First-principles data

NaCuTiSe3 (Cmcm) by r2SCAN -> cell volume V 493.9 Å³, number of atoms in the cell 24, volume per atom 20.58 Å³
NaLiTeO₄ (P2/m, No. 10) by r2SCAN -> cell volume V (7 atoms) 88.48 Å³
Rb3NaLiI5 (Imm2) by HISS -> cell volume V (20 atoms) 805.1 Å³, volume per atom 40.25 Å³
AlBN₂ (P6̄m2, No. 187) by SevenNet-l3i5+D3(BJ) (machine-learned potential) -> cell volume V (Z = 1) 47.52 Å³